r2SCAN run on LiSc2Hf4Hg2B12 (P-3m1, no. 164) finished: total magnetic moment per formula unit = 0.00 μB
r2SCAN run on CaHgIn (Pnma, no. 62) finished: total magnetic moment per formula unit = 0.00 μB
r2SCAN run on Ba2SbVO6 (P4/mmm) (remark: another spin order may be lower) finished: total magnetic moment per formula unit = 1.50 μB
BLYP run on LiLa2RuO6 (C2/m, no. 12) (remark: not the ground state) finished: total magnetic moment per formula unit = 3.0 μB
r2SCAN+rVV10 run on Nd2PdO4 (I4/mmm, no. 139) finished: total magnetic moment per formula unit = 0.05 μB
HSE06 run on Cu2CdGeTe3S (Cm, no. 8) finished: total magnetic moment per formula unit = 0.00 μB
HSE06 run on FrNb3O8 (R-3c, no. 167) finished: total magnetic moment per formula unit = 0.00 μB
r2SCAN+rVV10 run on AgGaSnSe4 (I-4, no. 82) finished: total magnetic moment per formula unit = 0.00 μB